{"formula": "Ba₂CaCuGa₂F₁₄", "sg": "C2/c, monoclinic", "xc": "DFT-r2SCAN", "square root of the a-axis mean-square displacement of Ba at 298 K [angstrom]": 0.094, "√⟨u_b²⟩ of Ba at 298 K [angstrom]": 0.099, "Ba c-axis RMS displacement at 298 K [angstrom]": 0.102, "square root of the a-axis mean-square displacement of Ca at 298 K [angstrom]": 0.098, "√⟨u_b²⟩ of Ca at 298 K [angstrom]": 0.086, "Ca c-axis RMS displacement at 298 K [angstrom]": 0.083}
{"formula": "brownmillerite Ba₂In₂O₅(100) on orthorhombic RuSb₂(010)", "xc": "r2SCAN+rVV10", "work per unit area to separate the interface into two free surfaces [J m-2]": 2.14, "minimum atom–atom distance between film and substrate [angstrom]": 1.98, "interfacial dipole energy [eV]": -0.656}
{"formula": "AgAu₂", "sg": "P3̄m1, trigonal", "xc": "DFT-r2SCAN", "ε2 at 3 eV excluding the intraband (Drude) term": 4.7, "ε2 at 5 eV excluding the intraband (Drude) term": 4.2}
{"formula": "InGaP (In fraction 0.1875)/AlAsP (P fraction 0.4375) heterostructure (substrate: GaAs(001))", "xc": "HSE06 with spin–orbit coupling", "conduction-band offset (AlAs₀.₅₆₂₅P₀.₄₃₇₅ minus In₀.₁₈₇₅Ga₀.₈₁₂₅P) [eV]": -0.285, "valence-band offset (In₀.₁₈₇₅Ga₀.₈₁₂₅P minus AlAs₀.₅₆₂₅P₀.₄₃₇₅) [eV]": 0.350, "computed energy gap of In₀.₁₈₇₅Ga₀.₈₁₂₅P [eV]": 1.849, "computed energy gap of AlAs₀.₅₆₂₅P₀.₄₃₇₅ [eV]": 1.914}